When Sc5Ga intermetallic [Cmmm, no. 65] is calculated with r²SCAN, the first-neighbor distance r(Sc–Sc) is 3.09 Å and the nearest-neighbour Sc–Ga distance is 3.10 Å.
We ran r2SCAN+rVV10 with HSE06 band edges on the rock-salt KF(100)/tetragonal BaTiO3(100) heterojunction and found that its valence band offset Ev(KF) − Ev(BaTiO3) is -3.08 eV and its conduction band offset Ec(KF) − Ec(BaTiO3) is 2.04 eV.